First-principles data

Formula & Symmetry & Method & Result \\
\hline
Tl2SrUF8 & Pmmm & r²SCAN+U & U-projected spin moment magnitude from a calculation with spin-orbit coupling 1.60 μB \\
(001)-oriented Cs$_2$KSc(BO$_3$)$_2$ surface & P2$_1$, No. 4 & r2SCAN & surface energy per unit area 0.28 J m⁻² \\
Ni5Pd & Cmmm & r2SCAN & average volume per atom 11.3 Å³ per atom \\
Fr$_3$Rb$_2$(O$_2$)$_4$ & C2/m, No. 12 & r²SCAN+rVV10 & O 2p partial density of states at the Fermi level per eV per O atom 0.94 \\